With r²SCAN, we obtain for Tl2CdSnS4 (I-42m) a M_tot per f.u. of 0.00 μB.
With PBE, we obtain for alpha-Sr2VO4 (I4/mmm) (remark: other calculations of this phase find no net moment) a M_tot per f.u. of 0.83 μB.